compound; symmetry; system; theory; remark; result
NbPdSi; P-62m, hexagonal; -; DFT-LDA; -; density of states within about 0.2 eV of the Fermi energy 0.847 states/eV per atom
GaGeAsSe; P3m1, trigonal; -; r2SCAN meta-GGA; signs depend on the cell's orientation; "nonlinear optical coefficient d33 23.5 pm/V; nonlinear optical coefficient d31 22.6 pm/V; nonlinear optical coefficient d22 17.1 pm/V"
Sr2Mg12Ag5; R-3m, rhombohedral; -; r2SCAN meta-GGA; -; "mean Sr Bader volume 23.0 Å3; mean Mg Bader volume 13.6 Å3; mean Ag Bader volume 45.8 Å3"
Re3B/zinc oxide (0001) interface; -; -; r²SCAN with HSE06 band edges; this method failed its lab check; "barrier height ΦBn 0.14 eV; barrier height ΦBp 2.36 eV"
KFeCl2F; P4/mmm, tetragonal; -; r²SCAN+U; -; calculated bandgap 3.34 eV
PtRhB2; I-4m2, tetragonal; -; DFT (PBEsol); -; mean atomic volume 13.2 A^3/atom
MgCrO4; Cmcm, orthorhombic; p-type conduction; HSE06+SOC; -; "Seebeck coefficient (1e+18 cm⁻³ doping, 300 K) 622 μV/K; Seebeck coefficient (1e+19 cm⁻³ doping, 300 K) 424 μV/K; Seebeck coefficient (1e+20 cm⁻³ doping, 300 K) 234 μV/K; Seebeck coefficient (1e+21 cm⁻³ doping, 300 K) 97 μV/K"
BaLa2ZnO5; I4/mcm, tetragonal; K atom occupying a Ba lattice site (K_{Ba}), growth conditions giving the lowest defect formation energy; r²SCAN with HSE06 band edges; -; "defect formation energy at the valence band maximum (q = +1) 1.07 eV; defect formation energy at the valence band maximum (q = 0) 1.17 eV; defect formation energy at the valence band maximum (q = -1) 1.66 eV"
TiSe; P63/mmc, hexagonal; uniaxially strained by +1% along [0001]; rMS-RPBEl; -; calculated bandgap 0.00 eV
NdSF; P4/nmm; interstitial H; HSE06 hybrid DFT; 4f levels left out; "ε(1+/0) − Ev 2.13 eV; Ec − ε(1+/0) 0.02 eV"
La2Al7; P-3m1; -; r2SCAN meta-GGA; -; mean E_vac for a set of vacancies 1.24 eV
SrCaPb6; P4/mmm; (112) surface; r2SCAN meta-GGA; -; E_surf 0.47 J/m^2
Y2Cl3; C2/m, monoclinic; electron transport; HSE06+SOC; -; "Seebeck coefficient (1e+18 cm⁻³ doping, 900 K) -671 μV/K; Seebeck coefficient (1e+19 cm⁻³ doping, 900 K) -581 μV/K; Seebeck coefficient (1e+20 cm⁻³ doping, 900 K) -386 μV/K; Seebeck coefficient (1e+21 cm⁻³ doping, 900 K) -194 μV/K"
HgZn2Te3; Cc; -; r²SCAN+rVV10; -; net magnetic moment μ 0.00 μB/atom
Cs3RbIr2Cl2Br10; Pmm2, orthorhombic; under an applied pressure of 4 GPa; BEEF-vdW; doubtful: the smearing may have much effect on the result; net magnetic moment μ 0.11 μB/atom
CaIn2P2; R-3m; -; HSE06+SOC; -; "intrinsic σ/τ along the a axis at 600 K 5.4e-05 ×10¹⁸ per Ω m s; intrinsic σ/τ along the a axis at 900 K 0.0043 ×10¹⁸ per Ω m s"
NaZnHP2O7; P-1; -; r2SCAN meta-GGA; -; conduction-band effective mass 0.49 mₑ
Mg3Pt4Si2; C2/m; -; r2SCAN meta-GGA; -; "Pt 5d projected DOS at the Fermi level (states/eV per Pt atom) 0.19; Si 3p projected DOS at the Fermi level (states/eV per Si atom) 0.33"
La2In; P63/mmc, hexagonal; non-spin-polarized; r2SCAN meta-GGA; -; mean atomic volume 32.8 A^3/atom
ZnCoP2O7; C2; -; r²SCAN+U; -; mean local plus induced spin moment per Co atom 3 μB
W2Be; I4/mcm; -; r2SCAN meta-GGA; -; formation energy from the elements -0.10 eV atom⁻¹
NaAlAsH; P63mc, hexagonal; uniaxially strained by +1% along [11-20]; evGW@r²SCAN; -; calculated Eg^dir 4.112 eV
Li2Sn(OH)6; P21/c, monoclinic; -; GW (G0W0@r²SCAN); -; "calculated smallest direct band-gap energy Eg,dir 7.42 eV; Z factor at the valence band edge 0.79; QP weight at the CBM 0.86; calculated electronic band gap Eg with SOC included 7.43 eV; calculated smallest direct gap including spin–orbit coupling (SOC) 7.43 eV"
Ni3Cu4Au2; C2/m; -; r2SCAN meta-GGA; -; net magnetic moment μ 0.07 μB/atom